With r2SCAN+rVV10, we obtain for POF3 (space group P-3m1, no. 164) a distance to the next valence band of 0.00 eV.

Calculations on C incorporated on the O sublattice (C_O) in pyrochlore Bi2Pt2O7 (48f lattice site located at 0.42, 0.12, 0.12) with r2SCAN with HSE06 band edges (remark: further charges may be stable) yield a zero phonon line (hole capture at charge -1) of 1.21 eV, a relaxation energy (hole capture at charge -1) of 0.23 eV, a mean phonon energy (hole capture at charge -1) of 45 meV, a lower bound on the Huang Rhys factor (hole capture at charge -1) of 5.1, a classical barrier to nonradiative capture (hole capture at charge -1) of 1.05 eV and an emission peak if radiative (hole capture at charge -1) of 0.98 eV.

With r2SCAN with HSE06's shift, we obtain for arsenic-antimony-selenium glass (19 at.% As, 31 at.% Sb and 50 at.% Se) (remark: a learned potential made the glass) a refractive index at 1550 nm of 3.470.

Calculations on Zr5InSn3 (space group P63/mcm, no. 193) with r²SCAN yield a resistivity times mean free path along worst axis of 36.5 ×10⁻¹⁶ Ω m².

With r2SCAN+rVV10, we obtain for tetragonal TiAl3(001) deposited on cubic LaSe(100) a work of separation of 1.61 J/m², a shortest distance across of 2.52 Å and a contact potential of 1.98 eV.

Calculations on Zr4ZnAlC2 (space group P-6m2) with r²SCAN yield an absorption of a small sphere in water (400 to 700 nm) of 16 μm²/μm³ and an absorption of a small sphere in water (700 to 1350 nm) of 7.1 μm²/μm³.

Calculations on delta-Al3Ni2 (shear strain of +2.25% between the [1-100] and [0001] directions) with EAM (force field) yield an energy relative to the unstrained cell of 0.488 meV/atom and a shear stress of 0.433 GPa.

Calculations on interstitial Zr in BaZrO3 (space group R-3c) with DD-RSH-CAM yield a transition level above valence band (0/-1) of 5.17 eV, a transition level below conduction band (0/-1) of 0.66 eV, a transition level above valence band (-1/-2) of 5.60 eV and a transition level below conduction band (-1/-2) of 0.23 eV.

With r²SCAN, we obtain for ε-TaN(10-11) (space group P-62m, no. 189) (N-terminated, with Ta beneath) a surface energy of 2.6 J/m2.

Calculations on the (100) surface of Ca2Pd2Cu (space group Immm) (8.5 Å film) with mBEEF (remark: doubtful: it includes the strain energy of another functional's geometry) yield a surface energy of 0.9 J/m2.

Calculations on In2Al2PSb2As (space group Cmm2) with HSE06 yield a volume of 28 Å³/atom.

Calculations on Sr vacancy in SrO3 (space group Aea2) (in equilibrium with the phases into which the crystal would decompose) with r2SCAN with HSE06 band edges (remark: further charges may be stable) yield a formation energy with Fermi level at valence band top (charge +1) of 1.52 eV, a formation energy with Fermi level at valence band top (charge 0) of 2.24 eV and a formation energy with Fermi level at valence band top (charge -2) of 4.80 eV.

With r²SCAN, we obtain for SrCa2MgPd (space group P4/mmm, no. 123) a field gradient Vzz (Sr) of -0.94 ×10²¹ V/m², a field gradient's asymmetry (Sr) of 0.00, a quadrupole coupling size (Sr) of 6.93 MHz, a highest NQR line (Sr) of 1.16 MHz, a field gradient Vzz (Ca) of -3.90 ×10²¹ V/m² and a field gradient's asymmetry (Ca) of 0.09.

With r²SCAN, we obtain for SrFe6Ge6 (space group P6/mmm, no. 191) (remark: metallic, and in good metals electrons carry most of the heat) a bulk over shear modulus of 1.51, a longitudinal sound speed of 5.34 km/s, a transverse sound speed of 3.17 km/s, a mean sound speed of 3.51 km/s, a Debye temperature of 426 K and a minimum lattice thermal conductivity of 1.1 W/(m K).

Calculations on Sc5Ir4Ag (space group P4/mmm, no. 123) with r²SCAN yield a resistivity times mean free path along worst axis of 24.9 ×10⁻¹⁶ Ω m².

With r2SCAN+rVV10, we obtain for Tl3La3HfSe8 (space group R-3m, no. 166) an energy above hull of 48 meV/atom, a cohesive energy of 4.80 eV/atom, a density of 6.32 g/cm³ and a formation energy with spin-orbit coupling of -1.563 eV/atom.

Calculations on Ba3Ag4Bi4 (space group Immm, no. 71) with r2SCAN+rVV10 yield an electrons per atom (filled shells, Ba 5p) of 6.0, a band centre from the Fermi level (filled shells, Ba 5p) of -13.91 eV, an electrons per atom (filled shells, Ag 4d) of 9.9, a band centre from the Fermi level (filled shells, Ag 4d) of -4.76 eV, an electrons per atom (filled shells, Bi 6s) of 1.8 and a band centre from the Fermi level (filled shells, Bi 6s) of -10.84 eV.

With PBEsol, we obtain for Cs2TaOI5 (space group I4mm, no. 107) a volume of 41 Å³/atom.

Calculations on Sc2Ni4Zn5 (space group Fmmm, no. 69) with r²SCAN yield an interband ε2 (0.5 eV) of 80, an interband ε2 (0.75 eV) of 43, an interband ε2 (1 eV) of 31, an interband ε2 (1.25 eV) of 25, an interband ε2 (1.5 eV) of 20 and an interband ε2 (2 eV) of 17.

With BEEF-vdW, we obtain for Ti2S2SeTe (space group P3m1, no. 156) (cell parameters taken from Hf2S2SeTe) a calculated band gap of 0.0 eV.

Calculations on Sm2Os2Al (space group Immm, no. 71) with r²SCAN yield a volume of 21 Å³/atom.

With r²SCAN, we obtain for RhPt2Zn8 (space group Immm, no. 71) a resistivity times mean free path along worst axis of 23.3 ×10⁻¹⁶ Ω m².

Calculations on CuSeS3 (space group P21, no. 4) with r2SCAN+rVV10 yield a volume of 21 Å³/atom.

Calculations on BaZn3(CO3)4 (space group R32, no. 155) with r²SCAN yield an energy above hull of 55 meV/atom, a cohesive energy of 5.29 eV/atom and a density of 4.34 g/cm³.

Calculations on MgP2O6 (space group C2/c, no. 15) (at a temperature of 300 K) with r²SCAN yield a median free path (heat carriers) of 7.0 nm, a median speed (heat carriers) of 2.5 km/s and a median lifetime (heat carriers) of 3.1 ps.

With HSE06, we obtain for Mg2SnVO6 (space group P1, no. 1) a calculated least direct gap of 2.89 eV and a calculated band gap with spin-orbit coupling of 2.72 eV.

With r2SCAN+U, we obtain for CaVSi2O7 (space group C2, no. 5) a calculated least direct gap of 1.60 eV.

With r²SCAN, we obtain for Y4RuCu2Zn (space group R-3m, no. 166) an electrons per atom (filled shells, Y 4d) of 2.3, a band centre from the Fermi level (filled shells, Y 4d) of -1.90 eV, an electrons per atom (filled shells, Ru 4d) of 7.6, a band centre from the Fermi level (filled shells, Ru 4d) of -1.71 eV, an electrons per atom (filled shells, Cu 3d) of 9.7 and a band centre from the Fermi level (filled shells, Cu 3d) of -3.08 eV.

With r²SCAN, we obtain for LuSnSbO6 (space group P312) a field gradient Vzz (Sb) of 4.03 ×10²¹ V/m², a field gradient's asymmetry (Sb) of 0.00, a quadrupole coupling size (Sb) of 53.0 MHz, a highest NQR line (Sb) of 15.9 MHz, a field gradient Vzz (O) of -8.83 ×10²¹ V/m² and a field gradient's asymmetry (O) of 0.59.

Calculations on CeScO2Se (space group P4mm, no. 99) with r²SCAN yield a magnetic moment of 0.0 μB/atom.

Calculations on Cd3HgS2Te2 (space group P3m1, no. 156) with LDA yield a volume of 29 Å³/atom.

Calculations on HfCu6Ga6 (space group Immm, no. 71) with r²SCAN yield a mean Bader basin volume (Hf) of 15.2 Å³, a mean Bader basin volume (Cu) of 12.5 Å³ and a mean Bader basin volume (Ga) of 14.9 Å³.